Computed values

Task: estimate the hybrid DFT (HSE06) result for gallium-vacancy-assisted migration of gallium-site boron in zinc-blende GaP [F4̄3m, cubic] (3- charge state) (remark: The lowest form's or the saddle's largest moves, in the smaller cell and then in HSE06, add up to over 0.8 Å, so HSE06's value is less sure).
Answer: ΔE_m for 3D migration 3.34 eV and highest saddle-point energy for solute jumps 3.34 eV

Task: estimate the DFT (r2SCAN) result for diffusion of interstitial manganese in wurtzite OZn (2+ charge state, unpaired electrons: 5) (remark: this method missed its lab check).
Answer: ΔE_m for three-dimensional migration 0.56 eV